First-principles data

## ordered In0.5Ga1.5O3 [No. 2], O 1s level
HSE06 results
binding energy with respect to the top of the valence band: 526.87 eV

## BaCu3O4 [No. 65], O 1s level, reference: IrO2, in space group 136
r2SCAN results
binding energy with respect to the top of the valence band: 529.19 eV
XPS binding energy shift: -0.81 eV
ΔBE (initial-state contribution): -1.61 eV
final-state part of the XPS binding energy shift: 0.79 eV

## ordered In0.875Al0.125Sb [No. 216], In 3d level, reference: indium, in space group 139
r2SCAN results
binding energy with respect to the top of the valence band: 444.10 eV
XPS binding energy shift: 0.20 eV
ΔBE (initial-state contribution): -0.20 eV
final-state part of the XPS binding energy shift: 0.40 eV

## Ba5Nb4O15 [P-3m1], Ba 3d5/2 core level
HSE06 results
binding energy with respect to the top of the valence band: 772.82 eV